Computed values

Formula & Space group & System & Method & Remark & Result \\
\hline
ScAg$_2$In$_4$ & P4/mmm & - & r2SCAN & - & nearest neighbours (Ag–In) 2.84 Å; nearest neighbours (Sc–In) 3.02 Å \\
Zr$_2$Mn$_3$Ni & P6$_3$/mmc & - & r2SCAN & - & density 6.96 g/cm³; energy above competing phases 7 meV/atom; cohesive energy 4.53 eV/atom; states at Fermi level 0.79 per eV per atom \\
Sc2Ni15Cu2 & R-3m & - & r2SCAN & - & states at the Fermi level 1.02 per eV per atom \\
Ta$_2$Co$_3$Al$_3$ & P4mm & - & PBEsol & - & energy of formation -0.27 eV per atom \\
CsIBr6 & C2/m & - & r²SCAN+rVV10 shifted to the HSE06 gap & - & refractive index at 589 nm (at 29° from a) 2.43; refractive index at 589 nm (along b) 4.04; refractive index at 589 nm (at 45° from c) 5.03 \\
Li$_4$RhGeO$_6$ & C2 & - & r2SCAN & - & field gradient Vzz (Rh) -18.1 ×10²¹ V/m²; field gradient's asymmetry (Rh) 0.16; field gradient Vzz (Ge) 2.11 ×10²¹ V/m²; field gradient's asymmetry (Ge) 0.20; quadrupole coupling size (Ge) 9.99 MHz; highest NQR line (Ge) 1.66 MHz \\
Hf$_3$SiO$_8$ & C2 & - & HSE06 & - & volume 10.6 Å³ per atom \\
Mg$_2$Zn$_2$S$_3$Se & P3m1 & - & PET-OMat-S (machine-learned potential) & - & lowest optical phonon at the zone centre (negative if imaginary) 41.04 cm⁻¹ \\
interface of Al$_x$Ga$_{1-x}$Sb (x = 0.5) with In$_x$Al$_{1-x}$Sb (x = 0.1875), coherently strained to (001)-oriented In$_{0.375}$Ga$_{0.625}$Sb & - & - & HSE06+SOC & - & electron barrier from the first layer into the second 0.252 eV; hole barrier from the first layer into the second 0.214 eV; theoretical first layer's gap 0.957 eV; theoretical second layer's gap 1.424 eV \\
Ga2Al2B2Sb3P3 & C2 & - & MACE-MPA-0 (machine-learned potential) & - & energy of formation -0.06 eV per atom \\
Ti2Ni & Fd-3m & - & r2SCAN & - & colour CIELAB (L*) 78; colour CIELAB (a*) 0.00; colour CIELAB (b*) -3; colour CIELAB (C*) 3 \\
Fe2TeO6 & P42/mnm & at 300 K & r²SCAN+U & - & median free path (heat carriers) 63 nm; median speed (heat carriers) 3.9 km/s; median lifetime (heat carriers) 15 ps \\
ZrTiNi$_2$Ge$_4$ & P4mm & - & r2SCAN & - & bulk modulus 132 GPa \\
orthorhombic LaBiGeO5 & Pbca, No. 61 & - & r²SCAN shifted to the HSE06 gap & - & refractive index at long wavelengths 2.00; electronic permittivity 3.98; refractive index at 589 nm 2.04; birefringence at long wavelengths 0.016; birefringence at 589 nm 0.016; Abbe number 31 \\
TlPuO(AsO4) & C2/c & - & r²SCAN+U & - & site moments (Pu) 3.48 μB \\
PbCH$_5$SBr$_3$ & Pm & - & r2SCAN & - & theoretical least direct gap 2.19 eV; theoretical band gap with spin-orbit coupling 1.01 eV \\
Zr$_2$TiAu & P4/mmm & - & HSE06 & without LO-TO splitting & top optical phonon 242 cm⁻¹ \\
Ag2SnBi & P4/mmm & - & r2SCAN & - & energy of formation 0.20 eV per atom \\
NaGaSi$_2$O$_6$ & C2/c & T = 300 K & r2SCAN & - & lattice thermal conductivity within one 100 nm grain (a) 3.9 W/(m K); lattice thermal conductivity within one 100 nm grain (b) 3.9 W/(m K); lattice thermal conductivity within one 100 nm grain (c) 7.0 W/(m K) \\
NiSnTeO$_6$ & P-31c & - & r²SCAN+U & - & shear modulus 69.8 GPa; Young's modulus 181 GPa; Poisson ratio 0.29; density 6.45 g/cm³; hydrostatic bulk modulus 136 GPa; universal anisotropy index 0.51 \\
ZnPb$_3$S$_3$Se & Pmmm & - & r2SCAN & - & density 7.171 g/cm³; mean distance to the nearest neighbour 2.782 Å; lattice constant a 4.013 Å; lattice constant b 5.920 Å; lattice constant c 8.404 Å; mean distance from the Zn site to its 6 nearest neighbours 2.750 Å \\
Cu$_3$TiS$_4$ & P-43m & - & r2SCAN & - & mean Bader basin volume (Cu) 13.2 Å³; mean Bader basin volume (Ti) 10.5 Å³; mean Bader basin volume (S) 24.2 Å³ \\
Co$_2$Ni$_4$Cu & R-3m & - & r2SCAN & - & unscreened plasma energy of free electrons 7.03 eV; least unscreened plasma energy over polarisations 5.95 eV; lowest plasmon 11.45 eV; plasmonic quality −ε1/ε2 at 633 nm 0.64; sunlight absorbed by an opaque piece 27 %; daylight through a 10 nm film 22 % \\
Ti$_6$NbIr$_5$ & Immm & - & r2SCAN & - & theoretical band gap 0.00 eV \\
Fr$_2$ZnSe$_2$ & Ibam & - & r²SCAN+rVV10 & - & theoretical band gap 2.27 eV \\
V$_4$SbTe$_8$ & F-43m & - & r²SCAN+SOC & - & orbital moments (spins along a, V) -0.021 μB \\
Zn$_6$S$_5$Se & P31m & - & PET-OMat-S (machine-learned potential) & - & volume 20.8 Å³ per atom \\
BeTe & R-3m & - & r²SCAN shifted to the HSE06 gap+SOC & - & theoretical onset above band gap 1.50 eV; onset of direct absorption at 10 per μm 4.30 eV; direct absorption at 589 nm 0.00 per μm; efficiency of an ideal solar cell 0.5 μm thick by direct absorption 0.4 % \\
CoPS & Pbca & - & r²SCAN shifted to the HSE06 gap & - & refractive index at 589 nm (along a) 4.43; refractive index at 589 nm (along b) 4.52; refractive index at 589 nm (along c) 4.63 \\
SrCaTe$_2$ & R-3m & T = 600 K & r²SCAN+rVV10 & - & median free path (heat carriers) 15 nm; median speed (heat carriers) 1.8 km/s; median lifetime (heat carriers) 7.2 ps \\
Mg$_2$PdGa$_2$(001) surface & C2/m & terminated by MgGa over MgPd & r2SCAN & - & surface energy 0.91 J/m² \\
GaAs & - & substitutional O impurity at the As site adjacent to a substitutional Be impurity at the Ga site & r2SCAN & - & binding energy (positive if they attract) (Be_Ga(-1) + O_As(+1) → Be_Ga–O_As(0)) 0.63 eV \\